DFT results

YRh2 (100) contact to LiCl (100); r2SCAN+rVV10 with HSE06 band edges (remark: this method failed a lab check: a barrier's change between two metals on one substrate); Φ_Bn: 3.16 eV; Φ_Bp: 4.73 eV
AlAs (001)–Pt interface; r2SCAN with HSE06 band edges (remark: this method failed a lab check: a barrier's change between two contacts on one III–V crystal; this method failed a lab check: a barrier's change between two nitrides or other such compounds on Si or Ge); Φ_Bn: 1.04 eV; Φ_Bp: 0.954 eV [measured: Pt on AlAs: Schottky barrier for electrons 1 eV ((110) face, 300 K, n-type, atomically clean surface, photoresponse)]
In (101) contact to RbMnF3 (111); r2SCAN+rVV10 with HSE06 band edges (remark: this method failed a lab check: a barrier's change between two metals on one substrate); Φ_Bn: 2.67 eV; Φ_Bp: 2.82 eV
SiGe (100)–TaIr3 interface; r2SCAN with HSE06 band edges (remark: this method failed its lab check); Φ_Bn: 0.72 eV; Φ_Bp: 0.31 eV
Fm-3m ThN(100) on C2/c SrAl4O7(001); r2SCAN+rVV10 with HSE06 band edges (remark: this method failed a lab check: a barrier's change between two metals on one substrate); Φ_Bn: 0.62 eV; Φ_Bp: 4.97 eV
Si (100)–Gd5Si3 interface, with Sc segregation; r2SCAN with HSE06 band edges (remark: this method failed its lab check; 4f levels left out); Φ_Bn: 0.13 eV; Φ_Bp: 0.99 eV
CdZnTe2 (001)–HfSi2 interface; r2SCAN with HSE06 band edges (remark: this method failed a lab check: a barrier's change between two contacts on one III–V crystal; this method failed a lab check: a barrier's change between two nitrides or other such compounds on Si or Ge); Φ_Bn: 0.69 eV; Φ_Bp: 0.79 eV
amorphous Hf0.7Y0.3O1.13N0.48 on ML WSe2; r2SCAN with hybrid band edges (remark: a learned potential made the glass; this method failed its lab check); electron barrier height: 1.476 eV; hole barrier height: 0.987 eV
Cmcm YGe3(010) on F-43m GaAs(110); r2SCAN+rVV10 with HSE06 band edges (remark: this method failed a lab check: a barrier's change between two metals on one substrate); Φ_Bn: 1.06 eV; Φ_Bp: 0.244 eV
S_Si at the B-type CoSi2/Si(111) interface, 1.95×10¹⁴/cm²; r²SCAN (remark: a lone dopant may differ; an idealized interface; this method failed its lab check); n-type Schottky barrier height: 0.27 eV; p-type Schottky barrier height: 0.51 eV
Tm (10-10) contact to PrOI (001); r2SCAN+rVV10 with HSE06 band edges (remark: this method failed a lab check: a barrier's change between two metals on one substrate; 4f levels left out); Φ_Bn: 0.717 eV; Φ_Bp: 3.60 eV
HoAs (100) contact to ScF3 (100); r2SCAN+rVV10 with HSE06 band edges (remark: this method failed a lab check: a barrier's change between two metals on one substrate; 4f levels left out); Φ_Bn: 0.81 eV; Φ_Bp: 7.99 eV
GaP (110)–AuGa2 interface; r2SCAN with HSE06 band edges (remark: this method failed a lab check: a barrier's change between two contacts on one III–V crystal; this method failed a lab check: a barrier's change between two nitrides or other such compounds on Si or Ge); Φ_Bn: 1.42 eV; Φ_Bp: 0.816 eV
Nb5Si3 on AlN(000-1); r2SCAN with HSE06 band edges (remark: this method failed its lab check); Φ_Bn: 2.40 eV; Φ_Bp: 3.21 eV
Pnma Ni2Si(001) on F-43m ZnTe(110); r2SCAN+rVV10 with HSE06 band edges (remark: this method failed a lab check: a barrier's change between two metals on one substrate); Φ_Bn: 0.96 eV; Φ_Bp: 1.07 eV
As substituting for Si at the PdSi(001)/Si(111) interface, 1.3×10¹⁴/cm²; r²SCAN (remark: an idealized interface; this method failed its lab check); n-type Schottky barrier height: 0.57 eV; p-type Schottky barrier height: 0.21 eV